First-principles data

Within DFT-r2SCAN, SrPdP2O8 (space group No. 15) (evaluated at temperature T = 300 K) is found to have a lattice thermal conductivity of 3.2 W/(m K), an isotopically pure lattice thermal conductivity of 3.2 W/(m K), a lattice thermal conductivity in 100 nm grains of 2.4 W/(m K), a lattice thermal diffusivity of 1.5 mm²/s, an isochoric heat capacity of 2.16 MJ/(m³ K) and a heat capacity weighted anharmonic linewidth percent of frequency of 2.3.

PtLi (space group No. 187) (face: (0 0 1)) was studied in DFT-PBEsol, where its mean surface energy of the equilibrium shape equals 1.49 J/m², its flatness of the equilibrium shape equals 1.15, its elongation of the equilibrium shape equals 1, its sphericity of the equilibrium shape equals 0.96, its formation energy of a 5 nm particle equals -0.416 eV per atom and its share of the equilibrium shape on {001} equals 16 %.

Ga3FeLa4O12 (space group No. 2) was studied in r²SCAN+U, where its mean Bader basin volume (La) equals 17.4 Å³, its mean Bader basin volume (Fe) equals 7.2 Å³, its mean Bader basin volume (Ga) equals 6.7 Å³ and its mean Bader basin volume (O) equals 11.8 Å³.

Within HSE12+SOC, Al4Ni3Nb (space group No. 6) is found to have a volume of 13.2 Å³/atom.